First-principles data

Q: What does HSE06 give for amorphous Al51Y29Si20 oxide (remark: a learned potential made the glass)?
A: The calculated gap with tail states is 5.537 eV.